Calculated properties

| crystal | symmetry | functional | T$_{C}$ from J$_{ij}$ fitted to energies of spin configurations [K] |
|---|---|---|---|
| orthorhombic Cr$_{2}$Se$_{2}$S | Pna2$_{1}$, no. 33 | r²SCAN+rVV10 fit to orders, Monte Carlo | 378 |